r2SCAN meta-GGA gives Au2NiAl (P4mm) an ε1 at 633 nm of -11 and an ε2 at 633 nm of 13.
r2SCAN meta-GGA predicts that LaYNb (P4/nmm) has an ε1 at 633 nm of -5.0 and an ε2 at 633 nm of 22.
r2SCAN meta-GGA predicts that NbBe2 (Fd-3m) has an ε1 at 633 nm of -1.8 and an ε2 at 633 nm of 16.
r2SCAN meta-GGA gives Pd5AgAs (P4/mmm) an ε1 at 633 nm of -5.0 and an ε2 at 633 nm of 16.